Computed values

Crystal  Functional  Remark  k_min(300 K) in the Cahill-Pohl model [W m⁻¹ K⁻¹]  High-T Cahill-Watson-Pohl minimum thermal conductivity [W m⁻¹ K⁻¹]  Longitudinal elastic wave speed [km s⁻¹]  Shear sound velocity [km s⁻¹]
amorphous Al47Si35Ba18 oxide  r2SCAN+rVV10  a learned potential made the glass  0.94  1.1  5.34  2.98
amorphous 37.8Ga₂O₃–30.3In₂O₃–18.5SnO₂–13.4ZnO (mol%)  r2SCAN+rVV10  a learned potential made the glass  0.97  1.1  5.21  2.68
amorphous 77Ga₂O₃–23SnO₂ (mol%)  r2SCAN+rVV10  a learned potential made the glass  1.1  1.2  5.64  2.86
amorphous As₁₅Ge₇Se₇₈  r2SCAN+rVV10  a learned potential made the glass; its conductivities tend to be high  0.24  0.25  2.07  1.13
amorphous 96.9SiO₂–3.1B₂O₃ (mol%)  r2SCAN+rVV10  a learned potential made the glass  1.0  1.2  5.78  3.41
amorphous 58.5ZrO₂–15.2Ta₂O₅–19.5SiO₂–6.7Y₂O₃ (mol%)  r2SCAN+rVV10  a learned potential made the glass  0.94  1.0  5.03  2.68
amorphous As15Se51Te34  r2SCAN+rVV10  a learned potential made the glass; its conductivities tend to be high  0.23  0.24  2.08  1.12
amorphous Zr37Hf27Ti19La17 oxide  r2SCAN+rVV10  a learned potential made the glass  0.96  1.1  5.31  2.71